First-principles data

1. orthorhombic Cu₃Si (Pmm2, no. 25): r2SCAN meta-GGA V/N 11.7 Å^3/atom
2. La2Y3Ir2 (C2/m): r2SCAN meta-GGA bulk modulus (K) 44.9 GPa
3. triclinic C₁₀H₁₀ClCrNO₃ (P-1, no. 2): r2SCAN+rVV10 N–H nearest-neighbor distance 1.04 Å, H–C nearest-neighbor distance 1.08 Å, N–C nearest-neighbor distance 1.33 Å, distance between nearest carbon atoms 1.37 Å, Cr–O nearest-neighbor distance 1.59 Å, Cr–Cl nearest-neighbor distance 2.17 Å
4. tetragonal NiPSiZr (P4/nmm, no. 129): r2SCAN meta-GGA magnetization M 0.08 Bohr magnetons per atom
5. Ag4AuAl (Cmmm): r2SCAN meta-GGA ε_2 at 3 eV excluding the intraband (Drude) term 5.3, ε_2 at 5 eV excluding the intraband (Drude) term 4.1
6. CaPdIn (P-62m): r2SCAN meta-GGA resistivity–mean free path product along the worst axis 15.6 ×10⁻¹⁶ Ω m²
7. SnGe2Si5 (R-3m): r2SCAN meta-GGA calculated band gap 0.17 eV
8. rhombohedral CCs₄I₃ (R-3m, no. 166): r2SCAN meta-GGA crystallographic density D_x 3.95 g/cc, energy above the convex hull of competing phases 83 meV per atom, cohesive energy E_c 3.03 eV atom⁻¹
9. monoclinic As₃W₂ (C2/m, no. 12), no spin: r2SCAN+rVV10 E_form 0.06 eV atom⁻¹
10. monoclinic C₂HgN₂Se₂ (P2₁/c, no. 14), -3% uniaxial strain along [010], other dimensions held: PET-OMAD-S+D3(BJ) (machine-learned potential) ΔE vs. the undeformed cell 1.530 meV per atom, applied uniaxial stress (σ > 0 for tension) -0.919 GPa
11. Y5Si3 on Si(001), with segregated Be: r2SCAN with HSE06 band edges (remark: this method failed its lab check) electron barrier height 0.26 eV, hole barrier height 0.86 eV
12. orthorhombic B₃CrTi (Cmcm, no. 63): r2SCAN with spin–orbit coupling magnetocrystalline anisotropy constant 0.18 MJ/m³, E_MAE 0.048 meV per magnetic atom